According to DFT (r2SCAN), Ca2GaSn2 [C2/m] has a bulk modulus K of 44 GPa.